Calculated properties

When Sr2AuSb [Fm-3m] is calculated with PET-OMat-S (machine-learned potential), the unit cell volume is 498.2 Å³, the number of atoms in the cell is 16 and the volume per atom is 31.14 Å³.
We ran PBEsol on Al2AsBi3Ga2 [P3m1, #156] and found that its unit cell volume is 236.2 Å³ and its number of formula units Z is 1.
We ran PBEsol on CuNi2O4 [Fd-3m, #227] and found that its unit cell volume is 526.7 Å³ and its number of formula units Z is 8.
We ran MS-B86bl on B4Pd5Pt [C2, #5] and found that its unit cell volume is 239.2 Å³ and its number of formula units Z is 2.
When Bi2LiNbO6 [R3, #146] is calculated with HSE06, the unit cell volume (hexagonal axes) is 407.6 Å³, the number of atoms in the cell is 30 and the volume per atom is 13.59 Å³.
When AuIrTi4 [P4/mmm, #123] is calculated with r²SCAN-L, the unit cell volume (Z = 1) is 97.86 Å³.
We ran CHGNet 0.3.0 (machine-learned potential) on NdSF [P4/nmm] and found that its unit cell volume is 109.3 Å³ and its number of formula units Z is 2.
We ran r²SCAN+rVV10 on In2LiMg2 [R-3m, #166] and found that its unit cell volume (hexagonal axes, Z = 3) is 328.5 Å³.
When N3NbTi2 [Immm, #71] is calculated with r²SCAN+D3(BJ)-ATM, the unit cell volume (Z = 2) is 118.2 Å³.
When CrHfN2 [Imm2, #44] is calculated with PET-OMat-S (machine-learned potential), the unit cell volume is 168.6 Å³ and the number of formula units Z is 4.
We ran r²SCAN+D3(BJ) on GeN4SiSn2 [Cm, #8] and found that its unit cell volume is 209.3 Å³ and its number of atoms in the cell is 16.
When CGe3Si6 [R3m, #160] is calculated with r2SCAN, the unit cell volume (hexagonal axes, Z = 3) is 566.2 Å³.